Simulation summary

| Compound | Symmetry | Method | Result |
|---|---|---|---|
| pyrite-type RuS2 | Pa-3 | GGA-PBEsol | cell volume V 173.7 Å³; number of atoms in the cell 12 |
| AlCu | P42/mmc | PET-OMAD-S (machine-learned potential) | unit cell volume (8 atoms) 105.8 Å³ |
| Ta2LuYO8 | C2 | MACE-MPA-0 (machine-learned potential) | volume of the unit cell 295.8 Å³; number of formula units Z 2 |
| NaRb2P | P63/mmc | r²SCAN+rVV10 | unit cell volume (8 atoms) 264.5 Å³ |
| Ir6AgPt | P4/mmm | BEEF-vdW | unit cell volume 121.3 Å³; number of atoms in the cell 8 |
| BiAgMg | P4/nmm | r²SCAN | cell volume 141.7 Å³; number of formula units Z 2; volume per atom 23.61 Å³ |
| Zn4Cd2Mg2Te3Se5 | Pm | HSE | conventional cell volume (16 atoms) 442.5 Å³; volume per atom 27.66 Å³ |
| NaLi2PBr6 | R-3 | GGA-PBEsol | conventional cell volume (hexagonal axes) 773.3 Å³; number of atoms in the cell 30 |
| LiSbTe2 | R-3m | r²SCAN | unit cell volume (hexagonal axes, 12 atoms) 344.0 Å³; volume per atom 28.67 Å³ |
| α-Ni2ThP2 | - | r²SCAN | conventional cell volume 317.0 Å³; number of formula units Z 4 |
| Cu3SbS4 | P-43m | PET-OMat-S (machine-learned potential) | unit-cell volume 158.9 Å³; number of atoms in the cell 8; volume per atom 19.87 Å³ |
| Ni2PdCuSn4 | P2/m | SevenNet-l3i5 (machine-learned potential) | conventional cell volume 149.3 Å³; number of formula units Z 1 |
| AlIrTcTa | P42/mmc | GGA-PBEsol | volume of the unit cell (8 atoms) 117.5 Å³ |
| YPS4 | I41/acd | r²SCAN+rVV10 | cell volume V (Z = 16) 2159 Å³ |
| Zr2MoAu | Fm-3m | HSE | unit cell volume 302.9 Å³; number of formula units Z 4 |
| Y8C3N | R-3m | r²SCAN | cell volume (hexagonal axes, 36 atoms) 810.9 Å³ |